First-principles data

| Formula | Space group | System | Method | Remark | Result |
|---|---|---|---|---|---|
| CuDy3GeSe7 | P6_3 | Ge vacancy defect, at the chemical potential limit most favorable to the defect | r2SCAN with HSE06 band edges | further charges may be stable | E_form (E_F at midgap) 3.01 eV |
| PaSm2Rb2Te6 | C2/m | - | DFT-HSE06 | 4f levels left out | computed minimum direct band gap 2.16 eV |
| calcium magnesium pyrophosphate (CaMgP2O7) | P-1 | - | DFT-r2SCAN | - | splitting of the top two valence bands 0.20 eV |
| diindium triselenide (In2Se3) | Cc | - | r2SCAN and r2SCAN+rVV10 | - | maximum Pockels coefficient r_max 12.5 pm/V; maximum electro-optic figure of merit n³r 242 pm/V; maximum n³r/ε with ε along the applied field 18.6 pm/V |
| MoNa2Br6 | R-3 | uniaxial strain ε = -4.5% along [11-20] | HISS | - | magnetic moment per atom 0.2 μB per atom |
| Nb5In2 | C2/m | - | DFT-PBEsol | - | incompressibility 157 GPa |
| NiMg31O32 | Pm-3m | - | r2SCAN+U shifted to the HSE06 gap | - | direct absorption onset at α = 10 μm⁻¹ 7.11 eV; absorption coefficient at 589 nm from direct transitions 0.00 per μm; theoretical maximum power conversion efficiency of a 0.5 μm thick solar cell from direct absorption 0.0 % |
| VMgNaCl6 | P-31c | - | r2SCAN+U | - | μ_0M_s 0.11 T |
| BaTeS3 | Pnma | substitutional Sb on the Te site, at the chemical potential limit most favorable to the defect | r2SCAN+rVV10 with HSE06 band edges | - | charge-state +1 formation energy (E_F at the VB maximum) -0.04 eV; charge-state 0 formation energy (E_F at the VB maximum) 0.69 eV; charge-state -1 formation energy (E_F at the VB maximum) 1.68 eV |
| RuSbP | Pmn21 | - | DFT-r2SCAN | - | nearest-neighbour Ru–P distance 2.36 Å; nearest-neighbour Sb–P distance 2.58 Å |
| CuYBaO3 | Cmcm | - | DFT-r2SCAN | - | electron effective mass along a 0.67 m₀; conduction-band effective mass along c 3.1 m₀; b-axis electron effective mass 11 m₀ |
| Al4BaS7 | Pmn2_1 | - | diffusion Monte Carlo on cohesion (with LDA's fixed nodes) | - | diffusion Monte Carlo cohesive energy 4.67 eV/atom |
| Ga5Co2Hf | I4/mmm | - | DFT-r2SCAN | - | D(E_F) with spin-orbit interaction 0.35 per eV per atom |
| PtFe5 | P4/mmm | - | DFT-r2SCAN | - | maximum ρλ over the transport axes 12.9 ×10⁻¹⁶ Ω m²; spin polarisation of the current 71 % |
| FeCo2Ni | I-4m2 | +0.8% biaxial strain in the (001) plane | DFT-PBEsol | - | lattice parameter a 3.520 Å; c lattice constant 6.861 Å; crystal density 9.081 g/cm³; average nearest-neighbor distance 2.457 Å; shortest center-to-vertex distance in the Ni coordination polyhedron 2.457 Å; first-shell Ni bond distance (max.) 2.489 Å |
| stannite ZnAg2GeSe4 | - | - | DFT-PBEsol | - | formation energy -0.3 eV/atom |